Crystal; Symmetry; Case; Theory; E_ads^RPA(CO) [eV]
Mo2BC; Cmcm; (010) surface, sites: 1; RPA, on RPBE's structures; -1.06